Simulation summary

Fe₂TiO₅ (C2/c, monoclinic) by r2SCAN+U => lattice vibrational entropy at 50 K 4.8 J/(mol K), lattice vibrational entropy at 100 K 26.4 J/(mol K), lattice vibrational entropy at 200 K 84.0 J/(mol K), lattice vibrational entropy at 298 K 138.4 J/(mol K), lattice vibrational entropy at 600 K 257.6 J/(mol K), lattice vibrational entropy at 1000 K 354.4 J/(mol K) [measured: Fe2TiO5 (pseudobrookite, Cmcm): standard entropy = 156.48 J/(mol K) (298 K)]
cryolite-type Na₃GaF₆ by r2SCAN => lattice vibrational entropy at 50 K 19 J/(mol K), lattice vibrational entropy at 100 K 70 J/(mol K), lattice vibrational entropy at 200 K 173 J/(mol K), lattice vibrational entropy at 298 K 253 J/(mol K), lattice vibrational entropy at 600 K 414 J/(mol K), lattice vibrational entropy at 1000 K 538 J/(mol K)
CuRuF₆ (P1̄, triclinic) by r2SCAN => lattice vibrational entropy at 50 K 14.4 J/(mol K), lattice vibrational entropy at 100 K 51.2 J/(mol K), lattice vibrational entropy at 200 K 126.4 J/(mol K), lattice vibrational entropy at 298 K 187.2 J/(mol K), lattice vibrational entropy at 600 K 312.0 J/(mol K), lattice vibrational entropy at 1000 K 410.4 J/(mol K)
CaC₂O₂N₂ (R3c, rhombohedral) by r2SCAN => lattice vibrational entropy at 50 K 8.4 J/(mol K), lattice vibrational entropy at 100 K 28.0 J/(mol K), lattice vibrational entropy at 200 K 67.9 J/(mol K), lattice vibrational entropy at 298 K 100.8 J/(mol K), lattice vibrational entropy at 600 K 182.0 J/(mol K), lattice vibrational entropy at 1000 K 257.6 J/(mol K)
WTeSe (P3̄m1, trigonal) by r2SCAN+rVV10 => lattice vibrational entropy at 50 K 10.8 J/(mol K), lattice vibrational entropy at 100 K 34.5 J/(mol K), lattice vibrational entropy at 200 K 74.4 J/(mol K), lattice vibrational entropy at 298 K 101.7 J/(mol K), lattice vibrational entropy at 600 K 152.4 J/(mol K), lattice vibrational entropy at 1000 K 190.2 J/(mol K)
Sc₂Si₃ (Fdd2, orthorhombic) by r2SCAN => lattice vibrational entropy at 50 K 4.0 J/(mol K), lattice vibrational entropy at 100 K 25.0 J/(mol K), lattice vibrational entropy at 200 K 77.5 J/(mol K), lattice vibrational entropy at 298 K 119.0 J/(mol K), lattice vibrational entropy at 600 K 201.0 J/(mol K), lattice vibrational entropy at 1000 K 263.0 J/(mol K)
Tl₄V₂O₇ (P3̄m1, trigonal) by r2SCAN => lattice vibrational entropy at 50 K 107 J/(mol K), lattice vibrational entropy at 100 K 208 J/(mol K), lattice vibrational entropy at 200 K 350 J/(mol K), lattice vibrational entropy at 298 K 450 J/(mol K), lattice vibrational entropy at 600 K 650 J/(mol K), lattice vibrational entropy at 1000 K 809 J/(mol K)
Mg₂Ni₂Ta₂O₉ (P3̄c1, trigonal) by r2SCAN+U => lattice vibrational entropy at 50 K 12 J/(mol K), lattice vibrational entropy at 100 K 54 J/(mol K), lattice vibrational entropy at 200 K 164 J/(mol K), lattice vibrational entropy at 298 K 264 J/(mol K), lattice vibrational entropy at 600 K 486 J/(mol K), lattice vibrational entropy at 1000 K 668 J/(mol K)
Mg₂Te₃ (C2/c, monoclinic) by r2SCAN+rVV10 => lattice vibrational entropy at 50 K 35.5 J/(mol K), lattice vibrational entropy at 100 K 85.0 J/(mol K), lattice vibrational entropy at 200 K 157.0 J/(mol K), lattice vibrational entropy at 298 K 203.5 J/(mol K), lattice vibrational entropy at 600 K 289.0 J/(mol K), lattice vibrational entropy at 1000 K 352.0 J/(mol K)
Ba₅P₂O₂ (Ima2, orthorhombic) by r2SCAN+rVV10 => lattice vibrational entropy at 50 K 66.6 J/(mol K), lattice vibrational entropy at 100 K 154.8 J/(mol K), lattice vibrational entropy at 200 K 279.9 J/(mol K), lattice vibrational entropy at 298 K 362.7 J/(mol K), lattice vibrational entropy at 600 K 514.8 J/(mol K), lattice vibrational entropy at 1000 K 629.1 J/(mol K)
KZn(BH₄)₃ (R3, rhombohedral) by r2SCAN => lattice vibrational entropy at 50 K 44 J/(mol K), lattice vibrational entropy at 100 K 99 J/(mol K), lattice vibrational entropy at 200 K 187 J/(mol K), lattice vibrational entropy at 298 K 253 J/(mol K), lattice vibrational entropy at 600 K 411 J/(mol K), lattice vibrational entropy at 1000 K 566 J/(mol K)
CsCu₃S₂ (P3̄m1, trigonal) by r2SCAN+rVV10 => lattice vibrational entropy at 50 K 45.6 J/(mol K), lattice vibrational entropy at 100 K 101.4 J/(mol K), lattice vibrational entropy at 200 K 180.0 J/(mol K), lattice vibrational entropy at 298 K 233.4 J/(mol K), lattice vibrational entropy at 600 K 333.6 J/(mol K), lattice vibrational entropy at 1000 K 409.2 J/(mol K)
Y₃ONTe₂ (Pnma, orthorhombic) by r2SCAN => lattice vibrational entropy at 50 K 26.6 J/(mol K), lattice vibrational entropy at 100 K 78.4 J/(mol K), lattice vibrational entropy at 200 K 160.3 J/(mol K), lattice vibrational entropy at 298 K 218.4 J/(mol K), lattice vibrational entropy at 600 K 331.8 J/(mol K), lattice vibrational entropy at 1000 K 419.3 J/(mol K)
ZnInON (Pmc2₁, orthorhombic) by r2SCAN => lattice vibrational entropy at 50 K 8.4 J/(mol K), lattice vibrational entropy at 100 K 27.2 J/(mol K), lattice vibrational entropy at 200 K 62.4 J/(mol K), lattice vibrational entropy at 298 K 91.6 J/(mol K), lattice vibrational entropy at 600 K 152.8 J/(mol K), lattice vibrational entropy at 1000 K 202.0 J/(mol K)
KNaGdNbO₅ (P4/nmm, tetragonal) by r2SCAN => lattice vibrational entropy at 50 K 19.8 J/(mol K), lattice vibrational entropy at 100 K 63.9 J/(mol K), lattice vibrational entropy at 200 K 147.6 J/(mol K), lattice vibrational entropy at 298 K 214.2 J/(mol K), lattice vibrational entropy at 600 K 352.8 J/(mol K), lattice vibrational entropy at 1000 K 463.5 J/(mol K)
matlockite-type GdOCl by r2SCAN => lattice vibrational entropy at 50 K 7.8 J/(mol K), lattice vibrational entropy at 100 K 26.7 J/(mol K), lattice vibrational entropy at 200 K 59.7 J/(mol K), lattice vibrational entropy at 298 K 84.3 J/(mol K), lattice vibrational entropy at 600 K 132.9 J/(mol K), lattice vibrational entropy at 1000 K 170.1 J/(mol K)
BaPdS2 (Cmcm) by r2SCAN+rVV10 => lattice vibrational entropy at 50 K 21.2 J/(mol K), lattice vibrational entropy at 100 K 54.0 J/(mol K), lattice vibrational entropy at 200 K 106.0 J/(mol K), lattice vibrational entropy at 298 K 141.6 J/(mol K), lattice vibrational entropy at 600 K 208.8 J/(mol K), lattice vibrational entropy at 1000 K 259.2 J/(mol K)
Ag₃PdF₆ (P2₁/c, monoclinic) by r2SCAN => lattice vibrational entropy at 50 K 59 J/(mol K), lattice vibrational entropy at 100 K 139 J/(mol K), lattice vibrational entropy at 200 K 265 J/(mol K), lattice vibrational entropy at 298 K 352 J/(mol K), lattice vibrational entropy at 600 K 518 J/(mol K), lattice vibrational entropy at 1000 K 643 J/(mol K)
Y₃ScS₆ (R3̄, rhombohedral) by r2SCAN => lattice vibrational entropy at 50 K 24 J/(mol K), lattice vibrational entropy at 100 K 86 J/(mol K), lattice vibrational entropy at 200 K 206 J/(mol K), lattice vibrational entropy at 298 K 293 J/(mol K), lattice vibrational entropy at 600 K 459 J/(mol K), lattice vibrational entropy at 1000 K 585 J/(mol K)
matlockite-type SmOCl by r2SCAN => lattice vibrational entropy at 50 K 7.5 J/(mol K), lattice vibrational entropy at 100 K 25.8 J/(mol K), lattice vibrational entropy at 200 K 58.5 J/(mol K), lattice vibrational entropy at 298 K 82.8 J/(mol K), lattice vibrational entropy at 600 K 131.4 J/(mol K), lattice vibrational entropy at 1000 K 168.6 J/(mol K)
Fe4OF6 (P42/nmc) by r2SCAN+U => lattice vibrational entropy at 50 K 16 J/(mol K), lattice vibrational entropy at 100 K 68 J/(mol K), lattice vibrational entropy at 200 K 179 J/(mol K), lattice vibrational entropy at 298 K 268 J/(mol K), lattice vibrational entropy at 600 K 444 J/(mol K), lattice vibrational entropy at 1000 K 582 J/(mol K)
CoU₂O₆ (P321, trigonal) by r2SCAN+U => lattice vibrational entropy at 50 K 14.4 J/(mol K), lattice vibrational entropy at 100 K 52.2 J/(mol K), lattice vibrational entropy at 200 K 135.9 J/(mol K), lattice vibrational entropy at 298 K 203.4 J/(mol K), lattice vibrational entropy at 600 K 344.7 J/(mol K), lattice vibrational entropy at 1000 K 455.4 J/(mol K)
HfCuSi₂ (P4/nmm, tetragonal) by r2SCAN => lattice vibrational entropy at 50 K 6.8 J/(mol K), lattice vibrational entropy at 100 K 29.2 J/(mol K), lattice vibrational entropy at 200 K 74.4 J/(mol K), lattice vibrational entropy at 298 K 108.4 J/(mol K), lattice vibrational entropy at 600 K 174.0 J/(mol K), lattice vibrational entropy at 1000 K 224.0 J/(mol K)
Zr₃TaC₄ (Cmmm, orthorhombic) by r2SCAN => lattice vibrational entropy at 50 K 6.4 J/(mol K), lattice vibrational entropy at 100 K 30.4 J/(mol K), lattice vibrational entropy at 200 K 89.6 J/(mol K), lattice vibrational entropy at 298 K 142.4 J/(mol K), lattice vibrational entropy at 600 K 260.8 J/(mol K), lattice vibrational entropy at 1000 K 357.6 J/(mol K)
ordered Mg₀.₅Zn₀.₅O (P3m1, trigonal) by r2SCAN => lattice vibrational entropy at 50 K 2.0 J/(mol K), lattice vibrational entropy at 100 K 8.4 J/(mol K), lattice vibrational entropy at 200 K 23.2 J/(mol K), lattice vibrational entropy at 298 K 36.8 J/(mol K), lattice vibrational entropy at 600 K 66.6 J/(mol K), lattice vibrational entropy at 1000 K 91.0 J/(mol K)
Fe(NH3)2C2O4 (C2/c) by r2SCAN+U+rVV10 => lattice vibrational entropy at 50 K 21 J/(mol K), lattice vibrational entropy at 100 K 63 J/(mol K), lattice vibrational entropy at 200 K 144 J/(mol K), lattice vibrational entropy at 298 K 210 J/(mol K), lattice vibrational entropy at 600 K 363 J/(mol K), lattice vibrational entropy at 1000 K 504 J/(mol K)
Lu₄Hf₃O₁₂ (P1̄, triclinic) by r2SCAN => lattice vibrational entropy at 50 K 32 J/(mol K), lattice vibrational entropy at 100 K 110 J/(mol K), lattice vibrational entropy at 200 K 268 J/(mol K), lattice vibrational entropy at 298 K 403 J/(mol K), lattice vibrational entropy at 600 K 692 J/(mol K), lattice vibrational entropy at 1000 K 923 J/(mol K)
AlCrRhO6 (P42nm) by r2SCAN => lattice vibrational entropy at 50 K 2.7 J/(mol K), lattice vibrational entropy at 100 K 18.0 J/(mol K), lattice vibrational entropy at 200 K 69.3 J/(mol K), lattice vibrational entropy at 298 K 124.2 J/(mol K), lattice vibrational entropy at 600 K 252.0 J/(mol K), lattice vibrational entropy at 1000 K 360.0 J/(mol K)
Mg₂TaVO₆ (R3, rhombohedral) by r2SCAN+U => lattice vibrational entropy at 50 K 6 J/(mol K), lattice vibrational entropy at 100 K 30 J/(mol K), lattice vibrational entropy at 200 K 100 J/(mol K), lattice vibrational entropy at 298 K 166 J/(mol K), lattice vibrational entropy at 600 K 315 J/(mol K), lattice vibrational entropy at 1000 K 436 J/(mol K)
SrCaMgSbAs (Cmc21) by r2SCAN+rVV10 => lattice vibrational entropy at 50 K 22.5 J/(mol K), lattice vibrational entropy at 100 K 68.0 J/(mol K), lattice vibrational entropy at 200 K 137.5 J/(mol K), lattice vibrational entropy at 298 K 183.5 J/(mol K), lattice vibrational entropy at 600 K 268.5 J/(mol K), lattice vibrational entropy at 1000 K 331.5 J/(mol K)
Rb₃Sn₂(SO₄)₂Cl₃ (C2/m, monoclinic) by r2SCAN => lattice vibrational entropy at 50 K 104 J/(mol K), lattice vibrational entropy at 100 K 241 J/(mol K), lattice vibrational entropy at 200 K 432 J/(mol K), lattice vibrational entropy at 298 K 563 J/(mol K), lattice vibrational entropy at 600 K 830 J/(mol K), lattice vibrational entropy at 1000 K 1044 J/(mol K)
MgMnN₂ (R3̄m, rhombohedral) by r2SCAN => lattice vibrational entropy at 50 K 0.8 J/(mol K), lattice vibrational entropy at 100 K 6.0 J/(mol K), lattice vibrational entropy at 200 K 28.4 J/(mol K), lattice vibrational entropy at 298 K 52.4 J/(mol K), lattice vibrational entropy at 600 K 110.0 J/(mol K), lattice vibrational entropy at 1000 K 158.0 J/(mol K)